First-principles data

Se₂S (space group P2₁, #4) by r²SCAN+rVV10 -> percent a-axis strain at 1% volumetric strain 0.52, Δb/b (%) per 1% ΔV/V 0.46, percent expansion of the c axis for 1% volume expansion 0.02